Simulation summary

orthorhombic KAs(001) covered by orthorhombic Pd2B(110) by r2SCAN+rVV10 (remark: this method failed a lab check: work of separation) -> work per unit area to separate the interface into two free surfaces 1.35 J/m²
hexagonal GaN(11-20) covered by cubic BeTe(110) by r2SCAN+rVV10 -> work per unit area to separate the interface into two free surfaces 1.16 J/m², smallest cross-interface atomic separation 1.57 Å, interface dipole (ID) 0.417 eV